PBEsol gives cubic TaMn₄Au (space group F-43m) a D(E) averaged from about 0.2 eV below to about 0.2 eV above E_F of 1.263 states/eV per atom, a spin polarization P close to the Fermi level of 52.04 % and a largest on-site spin moment of 0.419 μB.

r2SCAN predicts that Y6P3TeS2 (space group C2/m) has a reflectance trough wavelength of 650 nm and a dip reflectivity R_dip of 9 %.

r2SCAN+rVV10 gives monoclinic IrPSeS₃ (space group C2/m) an Ir 5d orbital occupancy per atom of 7.6, an occupied Ir 5d band centre relative to the VBM of -2.68 eV, a P 3p orbital occupancy per atom of 2.8, a Se 4p orbital occupancy per atom of 4.2, an occupied Se 4p band centre relative to the VBM of -3.56 eV and a S 3p orbital occupancy per atom of 4.4.

HSE06 gives monoclinic Fe₂Ti₂O₇ (space group Cm) a mean atomic volume of 14 A^3/atom.

HSE06 predicts that a missing oxygen atom next to a magnesium-on-indium substitution (VO–MgIn) in c-indium sesquioxide has an E_b (positive means attraction) for Fermi level in the middle of the gap of 1.09 eV, an E_b (positive means attraction) for Fermi level at the conduction band minimum of 1.01 eV and an E_b (positive means attraction) for neutral pair from neutral constituents of 2.85 eV.

r2SCAN predicts that tetragonal ScRuSbO₆ (space group P4₂nm) (at a temperature of 600 K) has a lattice thermal conductivity along the a axis within a single 100 nm grain of 6.7 W/(m·K), a lattice contribution to the thermal conductivity along b within one grain of size 100 nm of 6.7 W/(m·K) and a c-axis κ_ph within one 100 nm crystallite of 7.5 W/(m·K).

r2SCAN+rVV10 predicts that tetragonal La₄GeTe₃ (space group I4/mmm) has a free-carrier plasma energy without interband screening of 3.62 eV, a minimum unscreened ħω_p over polarizations of 3.29 eV, a lowest bulk plasmon energy of 10.51 eV, an absorptance averaged over the solar spectrum in the opaque limit of 63 %, a T_vis of a 10 nm film of 51 % and a spectral width of the hyperbolic regime of 0.00 eV.

r2SCAN predicts that the (10-12) surface of Zr4GaC3 (space group P63/mmc) (ending in half a plane of Zr over C, Ga, half a plane of Zr, ZrC, half a plane of Zr, Zr, 2 C, C, Ga, Zr, half a plane of Zr and ZrC) has a surface energy per unit area of 2.3 J/m^2.